Calculated properties

Formula  Space group  System  Functional  Result
GdNiO$_3$  R$\bar{3}$c, no. 167  -  PBEsol, harmonic  top-to-bottom frequency ratio of the lowest-lying gap in the PBEsol phonon spectrum (1 when there is no gap) 1.06; PBEsol zero-point energy 57.5 meV per atom; vibrational contribution to the entropy at T = 298 K from DFT-PBEsol 114.5 J/(mol K)
TlReO$_4$  I4$_1$/amd, no. 141  -  PBEsol, harmonic  top-to-bottom frequency ratio of the lowest-lying gap in the PBEsol phonon spectrum (1 when there is no gap) 3.04; PBEsol zero-point energy 59.2 meV per atom; vibrational contribution to the entropy at T = 298 K from DFT-PBEsol 217.8 J/(mol K); harmonic lattice specific heat at 298 K computed with the PBEsol functional 116.4 J/(mol K)
PrCoO$_3$  R$\bar{3}$c, no. 167  -  PBEsol, harmonic  top-to-bottom frequency ratio of the lowest-lying gap in the PBEsol phonon spectrum (1 when there is no gap) 1.04; PBEsol zero-point energy 60.4 meV per atom; vibrational contribution to the entropy at T = 298 K from DFT-PBEsol 104.5 J/(mol K)
BiTaS$_2$  P6$_3$/mmc, no. 194  element: Bi  PBEsol, harmonic  top-to-bottom frequency ratio of the lowest-lying gap in the PBEsol phonon spectrum (1 when there is no gap) 1.86; PBEsol zero-point energy 38.3 meV per atom; vibrational contribution to the entropy at T = 298 K from DFT-PBEsol 132.4 J/(mol K); harmonic lattice specific heat at 298 K computed with the PBEsol functional 89.6 J/(mol K); average Bi vibrational frequency (PBEsol) 59 1/cm
BeThN$_2$  R$\bar{3}$m, no. 166  -  PBEsol, harmonic  top-to-bottom frequency ratio of the lowest-lying gap in the PBEsol phonon spectrum (1 when there is no gap) 1.25; PBEsol zero-point energy 75.7 meV per atom; vibrational contribution to the entropy at T = 298 K from DFT-PBEsol 80.0 J/(mol K); harmonic lattice specific heat at 298 K computed with the PBEsol functional 73.2 J/(mol K)
TiBeB  Imma, no. 74  -  PBEsol, harmonic  top-to-bottom frequency ratio of the lowest-lying gap in the PBEsol phonon spectrum (1 when there is no gap) 1; PBEsol zero-point energy 88.1 meV per atom; vibrational contribution to the entropy at T = 298 K from DFT-PBEsol 36.9 J/(mol K)
NaCaBi  Pnma, no. 62  element: Na  PBEsol, harmonic  top-to-bottom frequency ratio of the lowest-lying gap in the PBEsol phonon spectrum (1 when there is no gap) 1; PBEsol zero-point energy 20.9 meV per atom; vibrational contribution to the entropy at T = 298 K from DFT-PBEsol 130.8 J/(mol K); harmonic lattice specific heat at 298 K computed with the PBEsol functional 72.6 J/(mol K); average Na vibrational frequency (PBEsol) 124 1/cm; single-axis r.m.s. vibration amplitude of sodium at 298 K calculated with the PBEsol functional 0.172 Å
Zr$_2$AuH$_2$  I4/mmm, no. 139  element: Au  PBEsol, harmonic  top-to-bottom frequency ratio of the lowest-lying gap in the PBEsol phonon spectrum (1 when there is no gap) 1.12; PBEsol zero-point energy 96.4 meV per atom; vibrational contribution to the entropy at T = 298 K from DFT-PBEsol 130.0 J/(mol K); harmonic lattice specific heat at 298 K computed with the PBEsol functional 79.0 J/(mol K); average Au vibrational frequency (PBEsol) 64 1/cm; single-axis r.m.s. vibration amplitude of gold at 298 K calculated with the PBEsol functional 0.130 Å